{"formula": "HZO", "sg": "Pc", "case": "silicon-gallium pair (Si_Hf–Ga_Hf), long-range-ordered alloy", "xc": "r2SCAN", "remark": "some electrons of Ga_Hf–Si_Hf(-3) may be the host's own", "metastable E(2-/3-) - E_VBM [eV]": 4.27}
{"formula": "cubic yttria", "sg": "Ia-3", "case": "germanium-germanium pair (Ge_Y–Ge_Y)", "xc": "HSE06", "metastable E(-/2-) - E_VBM [eV]": 3.65, "metastable E_CBM - E(-/2-) [eV]": 2.00, "metastable E(2-/3-) - E_VBM [eV]": 5.21, "metastable E_CBM - E(2-/3-) [eV]": 0.45}
{"formula": "zircon-type hafnium orthosilicate", "case": "silicon vacancy (V_Si)", "xc": "r2SCAN", "remark": "v_Si can rearrange into a lower defect", "metastable E(-/2-) - E_VBM [eV]": 2.42, "metastable E(2-/3-) - E_VBM [eV]": 1.89}
{"formula": "cubic calcium fluoride", "case": "hydrogen interstitial defect (H_i)", "xc": "PBE0", "metastable E(+/0) - E_VBM [eV]": 6.77, "metastable E(0/-) - E_VBM [eV]": 6.09}
{"formula": "β-silicon nitride", "sg": "P6_3/m", "case": "phosphorus-phosphorus pair (P_Si–P_Si)", "xc": "r2SCAN", "remark": "P_Si–P_Si(-6) may not be converged; some electrons of P_Si–P_Si(-6) may be the host's own", "metastable E(5-/6-) - E_VBM [eV]": 4.43}
{"formula": "zinc telluride", "sg": "F-43m", "case": "chlorine-aluminum pair (Cl_Te–Al_Zn)", "xc": "HSE06", "remark": "Al_Zn–Cl_Te can rearrange into a lower defect", "metastable E(2+/+) - E_VBM [eV]": 1.72, "metastable E_CBM - E(2+/+) [eV]": 0.52}
{"formula": "sinoite (disilicon dinitride oxide)", "case": "hydrogen-hydrogen pair (H_i–H_i)", "xc": "r2SCAN", "remark": "the host may rearrange around H_i–H_i(-2)", "metastable E(-/2-) - E_VBM [eV]": 3.61}
{"formula": "quartz-type germania", "case": "vacancy-hafnium pair (V_Ge–Hf_Ge)", "xc": "r2SCAN", "remark": "Hf_Ge–v_Ge(-2) can rearrange into a lower defect", "metastable E(2-/3-) - E_VBM [eV]": 3.90}